First-principles data

Formula, Space group, System, Functional, Result
cubic In2Hf6N, Fm-3m, -, r²SCAN, density of states within about 0.4 eV of the Fermi energy 0.757 states/eV per atom
hexagonal Al3RhTa2, P63/mmc, "point defect Sc_Ta, substitution level 1/12", r²SCAN, density of states within about 0.4 eV of the Fermi energy 0.576 states/eV per atom
Ba2Pd4Sn3Bi, P-4m2, "Mg substituting for Sn (4-fold site), 1 in 9", GGA-PBEsol, density of states within about 0.4 eV of the Fermi energy 0.536 states/eV per atom
orthorhombic BiHfMg, Fmmm, -, r²SCAN, density of states within about 0.4 eV of the Fermi energy 0.432 states/eV per atom
trigonal VTa4Ti3C4, P3m1, -, HSE, density of states within about 0.4 eV of the Fermi energy 0.431 states/eV per atom
monoclinic SnMo2ZrSe8, P2/m, under 1 GPa, HSE, density of states within about 0.4 eV of the Fermi energy 0.206 states/eV per atom
orthorhombic AgRhLa2Mg4, Amm2, "neutral point defect V_La (17-fold site), supercell size: 32 atoms", r²SCAN, density of states within about 0.4 eV of the Fermi energy 0.607 states/eV per atom
rhombohedral Ni9ScY2, R-3m, -, r²SCAN, density of states within about 0.4 eV of the Fermi energy 0.812 states/eV per atom; spin polarization ratio near the Fermi energy -31.73 %; largest single-site spin moment (m_max) 0.371 Bohr magnetons